Calculated properties

## Ba2CaO5Sr2 [Cm, monoclinic]
r2SCAN+D3(BJ) results
mean electronic dielectric constant ε_∞: 3.724
isotropically averaged refractive index n(λ → ∞): 1.930

## NbV3O10 [P1]
HLE16 results
mean electronic dielectric constant ε_∞: 4.322
isotropically averaged refractive index n(λ → ∞): 2.079